First-principles data

Sr₃MnAs₃ [Pnma, orthorhombic], T = 600 K / r²SCAN+rVV10 (remark: metallic, and in good metals electrons carry most of the heat; the lattice part leaves out scattering by electrons, so may be too high) / κL ∥ a (within one 100 nm grain) 0.49 W/(m·K) / lattice thermal conductivity along the b axis within a single 100 nm grain 1.1 W/(m·K) / c-axis κph within one 100 nm crystallite 0.62 W/(m·K)
AgSn₂Te₄ [R3̄m, rhombohedral] / r²SCAN+rVV10 / D(EF) 0.31 per eV per atom
LaNi₂Si [R3̄m, rhombohedral] / HISS / theoretical band gap 0.00 eV
C10H15N3O8 [P1] / r²SCAN+D3(BJ) (remark: doubtful) / hole effective mass (harmonic mean over directions) 3.334 m0
La₂Ni₅C₃ [P4/mbm, tetragonal], p-type conduction / r²SCAN+SOC (remark: The undoped crystal's own electrons and holes change the coefficient by 10 μV/K or more up to 10²¹ per cm³ at 300 K, up to 10²¹ at 600 K and up to 10²¹ at 900 K, and the second set's often at heavier doping and lower temperature too. Those values hang on the overlap, and on giving electrons and holes the same relaxation time. r2SCAN can close a real gap) / Seebeck coefficient at 300 K and a carrier concentration of 1e+18 cm⁻³ 45 uV/K / Seebeck coefficient at 300 K and a carrier concentration of 1e+19 cm⁻³ 46 uV/K / Seebeck coefficient at 300 K and a carrier concentration of 1e+20 cm⁻³ 52 uV/K / Seebeck coefficient at 300 K and a carrier concentration of 1e+21 cm⁻³ 68 uV/K
glassy Si₀.₅₅Y₀.₃₈Al₀.₀₇O₁.₇₇₅ / r2SCAN (remark: a learned potential made the glass) / theoretical energy gap including band tails 4.675 eV
BaNb2O3(PO4)2 [R-3m], holes / r²SCAN+SOC / Seebeck coefficient at 300 K and a carrier concentration of 1e+18 cm⁻³ 746 uV/K / Seebeck coefficient at 300 K and a carrier concentration of 1e+19 cm⁻³ 548 uV/K / Seebeck coefficient at 300 K and a carrier concentration of 1e+20 cm⁻³ 350 uV/K / Seebeck coefficient at 300 K and a carrier concentration of 1e+21 cm⁻³ 153 uV/K
RbTl₂I₃ [I4/mmm, tetragonal] / r²SCAN+rVV10 shifted to the HSE06 gap / refractive index for 589 nm light polarised normal to the c axis 2.28 / c-axis refractive index at 589 nm 2.25
Pt₈In₂Bi [P4/mmm, tetragonal] / r2SCAN / intraband plasma frequency 3.23 eV / rms band velocity at the Fermi level 3.78 ×10⁵ m/s / λ × ρ0 21.4 ×10⁻¹⁶ Ω m² / lowest plasma frequency ωp 3.08 eV / highest plasma frequency ωp in any direction 3.31 eV / ρλ product along the best axis 19.8 ×10⁻¹⁶ Ω m²
KNiAsO4·H2O [Pmn21] / r²SCAN+U / magnitude of e²qQ/h at the Ni site 4.60 MHz / highest ν_NQR(Ni) 2.30 MHz / main component Vzz of the EFG tensor at H 3.58 ×10²¹ V/m² / H quadrupolar asymmetry parameter ηQ 0.07 / magnitude of e²qQ/h at the H site 0.248 MHz / highest ν_NQR(H) 0.190 MHz
BiSc₂IrO₈ [Cmmm, orthorhombic] / r2SCAN / G 83.0 GPa / Young's modulus E 216 GPa / Poisson ratio 0.30 / density ρ 7.01 g/cm^3 / bulk modulus under hydrostatic loading 176 GPa / universal elastic anisotropy index 2.2
Sr₅(AsO₄)₃F [P6₃/m, hexagonal], negative charge carriers (e⁻) / HSE06+SOC / maximum power factor divided by relaxation time at 300 K 2.8 ×10¹⁰ W/(m K² s) / maximum power factor divided by relaxation time at 600 K 7.5 ×10¹⁰ W/(m K² s) / maximum power factor divided by relaxation time at 900 K 14 ×10¹⁰ W/(m K² s)
GaSiTe [R3̄m, rhombohedral], T = 300 K / r²SCAN+rVV10 / κ_lat (a axis) 34 W/(m·K) / lattice thermal conductivity along [010] 34 W/(m·K) / lattice thermal conductivity along the c axis 2.4 W/(m·K)
La3SnO [C2/m] / r²SCAN+rVV10 / D(EF) with spin-orbit interaction 0.59 per eV per atom
FeNi₅Pt₆ [Immm, orthorhombic] / r2SCAN / absolute value of the spin moment μS at the Fe site (SOC included) 3.39 μB / absolute value of the spin moment μS at the Ni site (SOC included) 0.96 μB / absolute value of the spin moment μS at the Pt site (SOC included) 0.38 μB / total spin magnetization with SOC 9.99 μB per formula unit
MgGa₂SiAs₄ [I4̄, tetragonal] / HSE06 / theoretical Eg^dir 1.35 eV